{"compound": "orthorhombic Li2CdGeSe2Te2", "space_group": "Fmm2, #42", "system": "-1% biaxial strain in the (010) plane", "method": "r2SCAN", "lowest q = 0 optical phonon frequency ν_opt (minus sign if imaginary) [cm^-1]": 42.94}
{"compound": "monoclinic Ba2Pd2Ga", "space_group": "C2/c, #15", "method": "r2SCAN", "electric field gradient V_zz at Ba [×10²¹ V/m²]": -11.6, "EFG asymmetry parameter η at the Ba site": 0.87, "modulus of the barium nuclear quadrupole coupling e²Qq/h [MHz]": 66.1, "highest zero-field quadrupole resonance frequency of the Ba nuclei [MHz]": 37.0, "electric field gradient V_zz at Pd [×10²¹ V/m²]": 12.1, "EFG asymmetry parameter η at the Pd site": 0.40}
{"compound": "amorphous Nb39Ti36Ba25 oxide", "method": "r2SCAN", "remark": "a learned potential made the glass", "DC dielectric constant": 24.109}
{"compound": "monoclinic ordered PdTe1.5Se0.5", "space_group": "C2/m, #12", "method": "HSE06", "calculated bandgap [eV]": 0.00}
{"compound": "tetragonal Ir6Ge", "space_group": "P4/mmm, #123", "method": "r2SCAN", "mean atomic volume [Å³/atom]": 15.0}
{"compound": "Al5InSb2As4", "space_group": "P3m1", "method": "DD-RSH-CAM", "calculated bandgap [eV]": 1.12}
{"compound": "tetragonal Ta2Ge", "space_group": "I4/mcm, #140", "method": "r2SCAN", "elastic shear modulus [GPa]": 97.4, "E-modulus [GPa]": 254, "lateral contraction ratio ν": 0.30, "ρ [g cm⁻³]": 14.4, "modulus of hydrostatic compression [GPa]": 214, "A^U": 0.40}
{"compound": "orthorhombic SrCaAu2Zn", "space_group": "Imm2, #44", "system": "+1% uniaxial strain along [001]", "method": "r2SCAN", "lowest q = 0 optical phonon frequency ν_opt (minus sign if imaginary) [cm^-1]": 55.18}
{"compound": "tetragonal CaPtZnAl2", "space_group": "I4mm, #107", "method": "PBEsol", "density of states N(E) averaged over approximately E_F ± 0.4 eV [states/eV per atom]": 0.485}
{"compound": "LaIr2B2", "space_group": "Fddd", "system": "(010) surface, ending in B over LaIr2", "method": "r2SCAN", "out-of-plane displacement of outer boron atoms (positive away from the slab centre) [Å]": -0.13}
{"compound": "Pd(110)/1L PtSe2", "method": "r2SCAN+rVV10 with HSE06 band edges", "remark": "this method failed a lab check: a barrier's change between two contacts, against spectra", "n-type Schottky barrier [eV]": 1.11, "p-type Schottky barrier [eV]": 0.628}
{"compound": "monoclinic Na3AgZr2Se6", "space_group": "C2/m, #12", "method": "HSE06", "calculated direct band gap [eV]": 1.74, "calculated SOC-corrected band gap [eV]": 1.73}
{"compound": "substitutional Se on the Si site at the Y3Si5(0001)/Si(111) interface", "system": "0.65×10¹⁴ per cm²", "method": "r2SCAN", "remark": "an idealized interface; this method failed its lab check", "energy of segregation from the silicon interior to the interface [eV]": -1.61, "segregation energy E_seg from the Y3Si5 interior [eV]": 1.48, "ΔSBH for electrons (doped − undoped) [eV]": -0.02}
{"compound": "monoclinic CsTa(PO4)2", "space_group": "C2/m, #12", "method": "r2SCAN", "mean atomic volume [Å³/atom]": 16.9}
{"compound": "tetragonal PbBiS2F", "space_group": "P4/nmm, #129", "method": "r2SCAN+rVV10", "electron density-of-states effective mass [m₀]": 1.6, "effective density of states at the conduction band edge at 300 K [cm⁻³]": 5.3e+19, "ΔE to next CB [eV]": 0.00, "effective mass of holes [m₀]": 0.26, "hole density-of-states effective mass [m₀]": 1.2, "N_V (300 K) [cm⁻³]": 3.5e+19}
{"compound": "La2Pt4P3", "space_group": "I-4m2", "method": "r2SCAN", "ε_2^inter(0.5 eV)": 12, "ε_2^inter(0.75 eV)": 19, "ε_2^inter(1 eV)": 16, "ε_2^inter(1.25 eV)": 24, "ε_2^inter(1.5 eV)": 18, "ε_2^inter(2 eV)": 14}
{"compound": "tetragonal Ti2GeO6", "space_group": "P42/mnm, #136", "method": "r2SCAN", "remark": "has imaginary modes", "electronic dielectric constant": 5.96, "refractive index": 2.44, "birefringence δ": 0.194, "sub-bandgap reflectance": 0.175, "clamped-ion polarisability [Å³ per formula unit]": 13.5, "maximum polar-mode LO frequency ω_LO [cm^-1]": 798}
{"compound": "Ca2ZnSi2O7", "space_group": "P-421m", "method": "r2SCAN", "bulk modulus B_0 [GPa]": 100}
{"compound": "FeSi17N24", "space_group": "Pm", "system": "temperature: 1600", "method": "PET-OMat, by classical dynamics at 300 K", "linear expansion coefficient α at 300 K from uMLIP molecular dynamics [10⁻⁶/K]": 4.3}
{"compound": "cubic VIrAl2", "space_group": "Fm-3m, #225", "method": "MACE-MPA-0 (machine-learned potential)", "polycrystalline longitudinal elastic wave velocity v_l [km s⁻¹]": 5.461, "aggregate shear-wave velocity V_S [km s⁻¹]": 2.929, "Debye temperature derived from elastic moduli [K]": 406.6}
{"compound": "trigonal La2Au6Sn", "space_group": "P-3m1, #164", "method": "r2SCAN", "Bader volume averaged over La sites [Å3]": 21.4, "Bader volume averaged over Au sites [Å3]": 23.5, "Bader volume averaged over Sn sites [Å3]": 20.1}
{"compound": "hexagonal RbHf2TaN4", "space_group": "P-6m2, #187", "method": "r2SCAN", "mean atomic volume [Å³/atom]": 13.2}
{"compound": "tetragonal AgIn5Te8", "space_group": "P-42m, #111", "method": "r2SCAN+rVV10", "mean atomic volume [Å³/atom]": 34.9}
{"compound": "orthorhombic FeOTe", "space_group": "Cmmm, #65", "method": "r2SCAN", "5p orbital population per Te atom (occupied states)": 4.0, "tellurium 5p band centre (filled states only, Fermi level at zero) [eV]": -3.47}